Calculated properties

- YNiHgSi2 (space group I-4m2): mBEEF unit cell volume (Z = 2) 170.7 Å³
- Sr2CaS3 (space group P-3m1, #164): DFT (PBEsol) unit cell volume (6 atoms) 151.4 Å³
- LiAuAl2 (space group Fm-3m, #225): DFT (r2SCAN) unit cell volume 238.2 Å³, number of formula units Z 4
- TeSe2 (space group C2/m, #12): DFT (LDA) volume of the conventional unit cell 311.8 Å³, number of formula units Z 4, volume per atom 25.99 Å³
- SbAs5S3Se6 (space group Cm): rev-vdW-DF2 volume of the unit cell 690.3 Å³, number of atoms in the cell 30
- MgCdSi2S6 (space group R3, #146): DFT (PBEsol) volume of the unit cell (hexagonal axes) 543.7 Å³, number of formula units Z 3
- Sr4PtO6 (space group R-3c, #167): DFT (r2SCAN) volume of the conventional unit cell (hexagonal axes) 980.8 Å³, number of atoms in the cell 66, volume per atom 14.86 Å³
- SiO2 (space group Pna21): DFT (PBE) volume of the unit cell 186.6 Å³, number of atoms in the cell 12
- C15 ZrZn2 (space group Fd-3m): LAK unit cell volume 418.1 Å³, number of formula units Z 8
- BaNbS3 (space group P63/mmc, #194): PET-OMAD-S (machine-learned potential) cell volume 225.9 Å³, number of formula units Z 2
- ZrNi3GeSi3 (space group Pm, #6): DFT (PBEsol) conventional cell volume (8 atoms) 111.2 Å³
- LuNiAs (space group F-43m, #216): DFT (r2SCAN) unit-cell volume 211.4 Å³, number of formula units Z 4